CuBSeS in I212121
functional: derived from AFQMC on cohesion (with the RPA's size correction)
correlation part of the cohesive energy: 1.89 eV atom⁻¹